First-principles data

With r²SCAN, we obtain for Ga2Ni3Hf in P63/mmc, no. 194 a bulk modulus of 174 GPa.

With MACE-MPA-0 (machine-learned potential), we obtain for Pt3MoMg2 in P4/mmm, no. 123 a bulk modulus of 168 GPa.

Calculations on AlRuMo2 in Immm, no. 71 with r²SCAN yield a bulk modulus of 246 GPa.

With r²SCAN, we obtain for Ti3Si in I-4 a bulk modulus of 130 GPa.

With r²SCAN, we obtain for Pt6Cr2B in Fm-3m, no. 225 a bulk modulus of 221 GPa.

With PBEsol, we obtain for Al3Co4Fe2Nb3 in P-3m1, no. 164 a bulk modulus of 216 GPa.

With r²SCAN, we obtain for Ca2Pd6Sb in C2/m a bulk modulus of 107 GPa.

With r²SCAN, we obtain for Sn2La3Ca in Ibam, no. 72 a bulk modulus of 45 GPa.

With PET-OMAD-S (machine-learned potential), we obtain for Ag2TlNaTe2 in P-3m1, no. 164 a bulk modulus of 32 GPa.

With r²SCAN, we obtain for Al4Ir5W in P4/mmm, no. 123 a bulk modulus of 273 GPa.

With r2SCAN+U, we obtain for Cr3FeMn2O8 in R-3m, no. 166 a bulk modulus of 184 GPa.

With r²SCAN, we obtain for Zr5Si3 in I4/mcm, no. 140 a bulk modulus of 131 GPa.

With PBEsol, we obtain for Sn5Se7 in C2/m, no. 12 a bulk modulus of 39 GPa.

With r²SCAN, we obtain for DyK3F6 in P-31m, no. 162 a bulk modulus of 17 GPa.

With r²SCAN, we obtain for CaHfF6 in Fm-3m a bulk modulus of 62 GPa.

Calculations on Ga5Co6V in Cmmm, no. 65 with r²SCAN yield a bulk modulus of 185 GPa.

Calculations on Li5AlO4 in Pbca with r²SCAN yield a bulk modulus of 89 GPa.

Calculations on TaRh in P4/mmm with r²SCAN yield a bulk modulus of 257 GPa.

Calculations on SnHgPb2Se4 in P2/m, no. 10 with PET-OMAD-S (machine-learned potential) yield a bulk modulus of 53 GPa.

With r²SCAN, we obtain for Cu6Ag4F19 in I23, no. 197 a bulk modulus of 56 GPa.

Calculations on SrPtAl2 in P21/m (on the lattice of SrFeAl2) with r²SCAN yield a bulk modulus of 65 GPa.

With PET-OMat-S (machine-learned potential), we obtain for AuRb3I2 in I4/mmm, no. 139 a bulk modulus of 8 GPa.

With r²SCAN, we obtain for Ni3ZnB2 in C2/m a bulk modulus of 216 GPa.

Calculations on ZnAgSr6 in I4/mmm, no. 139 with r²SCAN yield a bulk modulus of 18 GPa.